compound; symmetry; theory; result
KIrTe2; R-3m; DFT-PBE; magnetic moment per atom 0.00 μB/atom
KTl3F6; R3; DFT-HSE06; "calculated smallest valence-to-conduction band separation at the same k-point 4.51 eV; density 6.09 g/cc; E_compound − E_competing phases 12 meV atom⁻¹"